{"formula": "Ba2HfZrS6", "sg": "P4mm", "xc": "TM", "volume of the conventional unit cell [Å³]": 247.6, "number of atoms in the cell": 10, "volume per atom [Å³]": 24.76}
{"formula": "CaLa3Se4", "sg": "Cmmm", "xc": "r²SCAN", "volume of the unit cell (Z = 2) [Å³]": 446.6}
{"formula": "BaCa3Mg2", "sg": "P4/mmm", "xc": "r²SCAN", "cell volume V [Å³]": 231.9, "number of formula units Z": 1, "volume per atom [Å³]": 38.65}
{"formula": "SbNO", "sg": "I212121", "xc": "vdW-DF2", "unit-cell volume [Å³]": 254.8, "number of formula units Z": 4, "volume per atom [Å³]": 21.23}
{"formula": "PtMnSe₄", "sg": "P2/m, no. 10", "xc": "r²SCAN+rVV10", "remark": "not the ground state", "cell volume [Å³]": 127.2, "number of formula units Z": 1}
{"formula": "Li2CaPt2", "sg": "I4/mmm", "xc": "r²SCAN", "conventional cell volume (10 atoms) [Å³]": 180.7}
{"formula": "La3In2Ga2", "sg": "C2/m", "xc": "PET-OMat-S (machine-learned potential)", "conventional cell volume [Å³]": 405.8, "number of formula units Z": 2}
{"formula": "NaCoCl₄", "sg": "P-1, no. 2", "xc": "r²SCAN+U", "cell volume V [Å³]": 288.5, "number of formula units Z": 2}
{"formula": "BaSn₄Bi", "sg": "Immm, no. 71", "xc": "r²SCAN", "volume of the conventional unit cell (Z = 2) [Å³]": 383.0}
{"formula": "CsCuO", "sg": "Cmcm, no. 63", "xc": "PBE+U+D3", "unit cell volume (12 atoms) [Å³]": 318.5}
{"formula": "LaCo₃CuC", "sg": "P6/mmm, no. 191", "xc": "r²SCAN", "unit cell volume [Å³]": 151.6, "number of atoms in the cell": 12, "volume per atom [Å³]": 12.63}
{"formula": "Sc₅Al₃N₈", "sg": "C2/m, no. 12", "xc": "r²SCAN", "unit cell volume [Å³]": 329.4, "number of formula units Z": 2, "volume per atom [Å³]": 10.29}
{"formula": "C₈H₉IN₂O₃", "sg": "P-1, no. 2", "xc": "r²SCAN+D3(BJ)", "unit cell volume (46 atoms) [Å³]": 510.2}
{"formula": "GaCr₂WO₈", "sg": "Imm2, no. 44", "xc": "r²SCAN+U", "volume of the unit cell [Å³]": 244.6, "number of formula units Z": 2}
{"formula": "Sc4SnGeO4", "sg": "Cmmm", "xc": "MACE-MPA-0 (machine-learned potential)", "cell volume V (20 atoms) [Å³]": 334.9}
{"formula": "RbNa₅As₂", "sg": "Immm, no. 71", "xc": "LDA", "unit cell volume [Å³]": 473.3, "number of formula units Z": 2, "volume per atom [Å³]": 29.58}
{"formula": "Ca₂CdSbBr₃", "sg": "P4/mmm, no. 123", "xc": "SevenNet-0 (machine-learned potential)", "unit cell volume (7 atoms) [Å³]": 229.8, "volume per atom [Å³]": 32.82}
{"formula": "bcc barium metal", "xc": "PBE", "unit cell volume (2 atoms) [Å³]": 126.4}
{"formula": "Pb₂MgSeTe₂", "sg": "P-3m1, no. 164", "xc": "PBE", "unit cell volume (Z = 1) [Å³]": 184.0}
{"formula": "CsAuO", "sg": "Cmcm, no. 63", "xc": "MACE-MPA-0 (machine-learned potential)", "remark": "doubtful: it relaxed to a cell whose proportions differ from the given one's by over 8%", "unit cell volume (12 atoms) [Å³]": 402.4}
{"formula": "MgMn₂Cl₆", "sg": "C2/m, no. 12", "xc": "rVV10", "remark": "not the ground state", "unit cell volume (18 atoms) [Å³]": 408.4}
{"formula": "GaAlAs₂", "sg": "P3m1, no. 156", "xc": "SevenNet-l3i5 (machine-learned potential)", "unit cell volume [Å³]": 284.5, "number of formula units Z": 3}
{"formula": "Ac2Zr2O7", "sg": "Fd-3m", "xc": "r²SCAN", "conventional cell volume [Å³]": 1334, "number of formula units Z": 8}
{"formula": "Hg2PBr", "sg": "R3m", "xc": "PBE+D3(BJ)", "conventional cell volume (hexagonal axes) [Å³]": 357.8, "number of formula units Z": 3}